DFT results

tetragonal CoRuAl$_2$ in P4/mmm by DFT (PBE) (remark: doubtful: it includes the strain energy of another functional's geometry) -> energy of mixing ΔE$_{mix}$ (reference states: RuAl and CoAl, both in space group Pm-3m) -11.79 meV per atom